compound, space group, system, method, remark, result
Sr4Zr3O10, I4/mmm, holes, HSE06 + SOC, -, thermopower at 600 K for a doping level of 1e+18 cm⁻³ 755 μV K⁻¹; thermopower at 600 K for a doping level of 1e+19 cm⁻³ 557 μV K⁻¹; thermopower at 600 K for a doping level of 1e+20 cm⁻³ 362 μV K⁻¹; thermopower at 600 K for a doping level of 1e+21 cm⁻³ 185 μV K⁻¹
orthorhombic rubidium tin trichloride, "Amm2, orthorhombic", "(010) slab, 11.4 Å film", MS0, doubtful: it includes the strain energy of another functional's geometry, surface formation energy 0.01 J m-2
orthorhombic Na2NiO2, "Cmc2_1, orthorhombic", at 600 K, r2SCAN+U, -, median free path of the heat carriers 5.9 nm; median group speed of heat-conducting phonon modes 3.8 km/s; median phonon scattering time for heat-carrying modes 1.3 ps
trigonal Sr3Al3Ge2SbO14, "P321, trigonal", substitutional lithium impurity at the strontium site, DD-RSH-CAM, further charges may be stable, (−1/0) defect level above the top of the valence band 2.80 eV; (−1/0) defect level below the bottom of the conduction band 4.80 eV
Ti4Rh3Ir, P4/mmm, -, r2SCAN meta-GGA, -, worst-axis resistivity scaling figure of merit ρ0 × λ 8.89 ×10⁻¹⁶ Ω m²
rhombohedral NaAsTe2, "R3m, rhombohedral", -, PET-MAD-S 1.6+D3(BJ) (machine-learned potential), without LO-TO splitting, ω_max(Γ) 214 1/cm
tetragonal BaZnGa2Al, "I-4m2, tetragonal", -, DFT (PBEsol), -, minimum optical phonon frequency ω_min at the Γ point (imaginary modes negative) 73.01 1/cm
InAlN2, R3m, -, DFT (PBEsol), -, atomic volume 12.9 Å³ per atom
trigonal Ca2SnI6, "P-31m, trigonal", -, r2SCAN+rVV10, -, exfoliation energy per unit area 10.8 meV/Å^2; exfoliation energy per atom 63 meV per atom; single-layer ionization energy (IE) 6.27 eV
Ni9ZnSi2, P4/mmm, -, r2SCAN+rVV10, -, N(E) within ~0.4 eV of EF 0.638 states/eV per atom; spin polarisation near the Fermi level -43.56 %; highest spin magnetic moment among all atomic sites 0.478 μB
trigonal Se(10-10) grown on cubic MgTe2(100), -, -, r2SCAN+rVV10, -, work of separation per unit area 0.24 J m-2; minimum distance across the interface d_min 3.13 Å; interfacial dipole energy 0.06 eV
"interfacial arsenic impurity on germanium lattice sites, TiGe2(010) on Ge(001)", -, 1.24×10¹⁴ per cm², r2SCAN meta-GGA, the contact is strongly strained; an idealized interface; this method failed its lab check, energy on the Ge site in the third TiGe2 atomic layer relative to the main interface site 0.07 eV; energy difference ΔE (Ge site in the bulk-like region of TiGe2 minus main interfacial site) 0.28 eV